DFT results

Q: What does r2SCAN+rVV10 give for Ba2BiInS5 [Cmc21]?
A: The nearest neighbours (In–S) is 2.42 Å, the nearest neighbours (Bi–S) is 2.59 Å and the nearest neighbours (Ba–S) is 3.14 Å.

Q: What does r2SCAN+rVV10 give for Na2SrZnBi2 [Pmc21]?
A: The nearest neighbours (Zn–Bi) is 2.84 Å, the nearest neighbours (Na–Bi) is 3.11 Å and the nearest neighbours (Sr–Bi) is 3.35 Å.